{"formula": "Sb4S2SeTe3", "sg": "Cm", "xc": "r2SCAN+D3(BJ)", "unit cell volume [Å³]": 580.1, "number of atoms in the cell": 20}